r2SCAN+U run on Co2CrMn3O24P6 in P1, No. 1 finished: elastic constant (C24) = -6.2 GPa, elastic constant (C25) = -6.4 GPa, elastic constant (C26) = 19.4 GPa, elastic constant (C34) = -9.5 GPa, elastic constant (C35) = 10.4 GPa, elastic constant (C36) = 4.5 GPa